First-principles data

1. LuLaPCl [#160]: SevenNet-0 (machine-learned potential) cell volume V (hexagonal axes) 291.3 Å³, number of formula units Z 3